First-principles data

Task: estimate the DFT-r2SCAN result for NbRh6Si4 [P-6m2].
Answer: cell volume 152.6 Å³ and number of atoms in the cell 11

Task: estimate the r²SCAN+D3(BJ)-ATM+SOC result for InGa2Al2As5 [I-4m2].
Answer: cell volume (20 atoms) 472.3 Å³

Q: What does LAK give for ScSb2O4Cl [P4/mmm]?
A: The cell volume (8 atoms) is 122.0 Å³.

Task: estimate the EAM (force field) result for PtAg3 [Pm-3m].
Answer: cell volume 63.72 Å³ and number of atoms in the cell 4

Task: estimate the r²SCAN+rVV10 result for Tl2GeIBrCl2 [I4mm].
Answer: cell volume (14 atoms) 448.3 Å³ and volume per atom 32.02 Å³

Q: What does Stillinger-Weber (force field) give for CdZn4S4Se [I-4m2]?
A: The cell volume is 428.1 Å³ and the number of atoms in the cell is 20.

Task: estimate the PBE0 result for SrMg2(PO4)2 [P-3].
Answer: cell volume (Z = 1) 186.9 Å³

Q: What does PET-OMat-S (machine-learned potential) give for Ag9Li [P4/mmm]?
A: The cell volume (Z = 1) is 174.8 Å³.

Task: estimate the DFT-r2SCAN result for MgMnVO4 [Imma].
Answer: cell volume (28 atoms) 301.3 Å³

Q: What does DFT-PBEsol give for Ti3Zn2Ga [Cmmm]?
A: The cell volume (Z = 2) is 178.9 Å³.

Task: estimate the DFT-r2SCAN result for Na2BaW2O8 [R-3].
Answer: cell volume (hexagonal axes, Z = 3) 592.8 Å³

Q: What does DFT-HSE06 give for RhCu5 [P2/m]?
A: The cell volume (Z = 1) is 73.73 Å³ and the volume per atom is 12.29 Å³.